First-principles data

Compound & Space group & Theory & Result \\
\hline
Sr$_{3}$Ru$_{2}$Sn$_{7}$ & #65 & r2SCAN meta-GGA & elastic constant (C11) 82.7 GPa; elastic constant (C12) 54.2 GPa; elastic constant (C13) 40.3 GPa; elastic constant (C22) 111 GPa; elastic constant (C23) 40.1 GPa; elastic constant (C33) 95.0 GPa \\
Mg3MoO6 & R3 & r2SCAN meta-GGA & depth of the self-trapped electron's level 1.55 eV; electron self-trapping energy 0.61 eV; self-trapping energy of an electron on a metal or metalloid 0.61 eV \\
CuAlOSe & P4/nmm & Meep, on r2SCAN & wire-grid extinction ratio at 365 nm 13.5 dB; wire-grid transmittance at 365 nm 64 % \\
C$_{9}$S & #12 & HSE06 hybrid DFT & calculated least direct gap 1.14 eV \\
HfGeS & P4/nmm & the bands' velocities (r2SCAN, with PBEsol's spin-orbit correction) & plasma energy in r2SCAN, with any correction for spin-orbit coupling 2.65 eV \\
NaInTe$_{2}$ & #5 & GGA-PBEsol & mean electron mass 0.10 electron masses \\
C8H6Br2O2 & P21/c & r2SCAN + spin-orbit coupling & r2SCAN gap with the coupling 3.21 eV \\
WMo$_{2}$Te$_{2}$Se$_{4}$ & #156 & r2SCAN and r2SCAN+rVV10 & electronic permittivity 13.1; ionic permittivity 0.54; refractive index 3.62; birefringence 1.587; reflectance below the gap 0.322; electronic polarisability 39.4 Å³ per formula unit \\